Compound; Space group; System; Method; Entropy (298.15 K) [J/(mol K)]; experimental value
α-rhombohedral B; -; 7.5 GPa; PET-OMAD-S (machine-learned potential); 4.983; B (phase not stated) at ambient pressure: standard entropy = 1.42 cal/(mol K) (298 K)
Nb-Pd compound NbPd; #123; -; DFT (r2SCAN); 69.20; -
B3As2Sb; #156; -; PET-OMAD-S (machine-learned potential); 111.12; -
CaMgSn; P4/nmm; -; PET-OMAD-S (machine-learned potential); 108.45; -